Simulation summary

Q: What does DFT (r2SCAN) give for orthorhombic Cd₂O₄Sn in Pbam, no. 55 (+1.5% strain applied along the [001] axis)?
A: The min. optical phonon freq. at Γ (imag. as negative) is 77.97 cm⁻¹, the isotropic average of the lattice thermal conductivity tensor at 300 K is 6.389 W/m-K and the directionally averaged lattice thermal conductivity at 300 K without isotope scattering is 6.452 W/m-K.

Q: What does DFT (r2SCAN) give for tetragonal InMnP in P4/nmm, no. 129?
A: The min. optical phonon freq. at Γ (imag. as negative) is 43.17 cm⁻¹.

Task: estimate the DFT (r2SCAN) result for rhombohedral BiBr₆LiNa₂ in R3, no. 146.
Answer: min. optical phonon freq. at Γ (imag. as negative) 43.85 cm⁻¹, mean electronic dielectric constant ε_∞ 3.296, directionally averaged long-wavelength refractive index 1.815 and birefringence Δn (n_e − n_o) -0.131

Q: What does r²SCAN+D3(BJ)-ATM give for NaLiGeF6 in P312?
A: The min. optical phonon freq. at Γ (imag. as negative) is 123.8 cm⁻¹, the mean electronic dielectric constant ε_∞ is 1.925, the directionally averaged long-wavelength refractive index is 1.387 and the birefringence Δn (n_e − n_o) is -0.022.

Task: estimate the DFT (r2SCAN) result for monoclinic Cl₂HfI₄Rb₂ in C2/m, no. 12 (-0.5% strain applied along the [100] axis).
Answer: min. optical phonon freq. at Γ (imag. as negative) 11.73 cm⁻¹

Q: What does HISS give for cubic CrMoV₂ in Fm3̄m, no. 225 (-0.75% strain applied along the [110] axis)?
A: The min. optical phonon freq. at Γ (imag. as negative) is 222.4 cm⁻¹.

Task: estimate the PET-MAD-S 1.6 (machine-learned potential) result for Cu3AlS4 in I-42m (+2.25% uniaxial strain along [001], other dimensions held).
Answer: min. optical phonon freq. at Γ (imag. as negative) 95.44 cm⁻¹

Task: estimate the DFT (r2SCAN) result for Ga3B2Sb5 in R3m.
Answer: min. optical phonon freq. at Γ (imag. as negative) 38.30 cm⁻¹, isotropic average of the lattice thermal conductivity tensor at 300 K 20.59 W/m-K, lattice thermal conductivity perpendicular to the c axis at 300 K 23.68 W/m-K and directionally averaged lattice thermal conductivity at 300 K without isotope scattering 21.43 W/m-K

Q: What does MACE-MPA-0 (machine-learned potential) give for Ba2YAlO5 in Imma?
A: The min. optical phonon freq. at Γ (imag. as negative) is -70.88 cm⁻¹.

Q: What does DFT-PBEsol give for cubic As₄Si₃ in P4̄3m, no. 215 (-4.5% [111] uniaxial strain, lateral dimensions fixed)?
A: The min. optical phonon freq. at Γ (imag. as negative) is 83.28 cm⁻¹.

Task: estimate the DFT-PBEsol result for monoclinic ordered Ba₂PI₀.₅Br₀.₅ in P2/m, no. 10.
Answer: min. optical phonon freq. at Γ (imag. as negative) 47.22 cm⁻¹

Q: What does hybrid DFT (HSE06) give for monoclinic Ag₂SSe₃SiZn in Cm, no. 8?
A: The min. optical phonon freq. at Γ (imag. as negative) is 45.32 cm⁻¹.

Task: estimate the HISS result for trigonal Co₂Ge₂Pb in P3̄m1, no. 164.
Answer: min. optical phonon freq. at Γ (imag. as negative) 40.79 cm⁻¹

Q: What does DFT-PBEsol give for monoclinic H₄I₂MgO₂ in C2/m, no. 12?
A: The min. optical phonon freq. at Γ (imag. as negative) is 35.53 cm⁻¹, the mean electronic dielectric constant ε_∞ is 3.072 and the directionally averaged long-wavelength refractive index is 1.753.

Q: What does rVV10 give for tetragonal BCl in P4₂/nmc, no. 137 (P = 1 GPa)?
A: The min. optical phonon freq. at Γ (imag. as negative) is 27.54 cm⁻¹.

Task: estimate the DFT (r2SCAN) result for Mg3Co2Cu in Cmmm.
Answer: min. optical phonon freq. at Γ (imag. as negative) 82.41 cm⁻¹